| Formula | Space group | Method | Lightness (L*) | Redness (a*) | CIE 1976 b* coordinate | Chroma C* |
|---|---|---|---|---|---|---|
| Ti4GeN2 | Cmcm | r²SCAN | 77 | 1 | 7 | 7 |
| Sc4Co3Ni | P4/mmm | r²SCAN | 72 | 1 | -3 | 3 |
| SrCu5Au7 | Imm2 | r²SCAN | 83 | 3 | 8 | 9 |
| MgCu6Si2 | P4/mmm | r²SCAN | 80 | 4 | 3 | 5 |
| Sc2AgSi3 | Fmmm | r²SCAN | 77 | 0.00 | 2 | 2 |
| Ni4PdAlP | P4/mmm | r²SCAN | 82 | 3 | 4 | 4 |
| ScMg2Pt3 | P4/mmm | r²SCAN | 84 | -1 | 7 | 7 |
| Ti2PdPt2 | P4/mbm | r²SCAN | 77 | 0.00 | 3 | 3 |